First-principles data

compound, symmetry, case, theory, remark, result
FeKS3Ti, Cmcm, -, r²SCAN shifted to the HSE06 gap, -, "refractive index for 589 nm light polarised parallel to the a-axis 2.16; n (E ∥ b, λ = 589 nm) 2.53; refractive index for 589 nm light polarised parallel to the c-axis 1.19"
InPSZn, R3m, V_S defect, r²SCAN with HSE06 band edges, further charges may be stable, "zero-phonon line for electron capture in charge state +2 0.95 eV; relaxation energy for electron capture in charge state +2 0.82 eV; mean energy of the phonons coupled to electron capture by a center of charge +2 12 meV; Huang–Rhys factor S (lower bound, electron capture, q = +2) 67.9; classical energy barrier to non-radiative electron capture by the defect in charge state +2 0.00 eV"